{"compound": "F-43m BN(110) on P-6m2 WN(0001)", "method": "r2SCAN+rVV10", "remark": "an idealized interface; this method failed its lab check", "inverse interface capacitance with frozen ions [m²/F]": -1.1, "added equivalent oxide thickness with frozen ions [Å]": -0.4}